First-principles data

Ba₂GaSnN (space group P2₁/m); r²SCAN+rVV10; interband threshold energy E_ib 0.51 eV; absorptance averaged over the solar spectrum in the opaque limit 64 %; visible light transmission (VLT) through a 10 nm film 43 %; hyperbolic bandwidth 0.00 eV; average interband ε₂ between 800 and 2500 nm 9.1
Y₅Ir₄Ge₁₀ (space group P4/mbm), Mössbauer signal from 193Ir nuclei; r²SCAN; Ir Mössbauer isomer shift with respect to iridium metal -0.09 mm/s
ScRh6Ir (space group Fm-3m); r²SCAN; mean Bader charge on scandium atoms 1.60 e; mean Bader charge on rhodium atoms -0.23 e; mean Bader charge on iridium atoms -0.24 e
CeRu2As2 (space group I4/mmm), +2% biaxial strain in the (001) plane; PBEsol; computed band gap 0.00 eV
LaNb₂N₄ (space group Cmcm); r²SCAN; CIE 1976 lightness 67; color coordinate a* 1; CIELAB yellow-blue coordinate b* 1; CIELAB chroma C* 2
Zr₂FePtSb₂ (space group I4̄2d); r²SCAN; K_0 146 GPa
La2ZrFe9 (space group R-3m); r²SCAN; Bader volume averaged over La sites 20.6 Å^3; Bader volume averaged over Zr sites 15.5 Å^3; Bader volume averaged over Fe sites 14.9 Å^3
tetragonal Fe₂B(101)/orthorhombic MgSiN₂(100); r²SCAN+rVV10 with HSE06 band edges (remark: this method failed a lab check: a barrier's change between two metals on one substrate); electron barrier height 2.98 eV; hole barrier height 2.61 eV